compound & space group & theory & result \\
\hline
Zr2RhCo & Cmcm & PBEsol & conventional cell volume (16 atoms) 268.3 Å³ \\
LaCN₂Br & P2₁/m & PBEsol & conventional cell volume (10 atoms) 164.4 Å³; volume per atom 16.44 Å³ \\
rock-salt ScSb & Fm-3m & r²SCAN & conventional cell volume (Z = 4) 203.5 Å³ \\
Ni₄Zr₃Ge₄ & Immm & r²SCAN & conventional cell volume (Z = 2) 329.3 Å³ \\